[r2SCAN] intermetallic Sc5Mg2Pt2Ag (P4/mbm): resistivity × MFP, worst axis = 34.9 ×10⁻¹⁶ Ω m²
[r2SCAN+U] VO2(A) (P4/ncc), at 600 K: third-order force as a percentage of the second-order force for classical thermal displacements = 23, percentage share of four-phonon interactions in the scattering of heat-conducting phonons = 11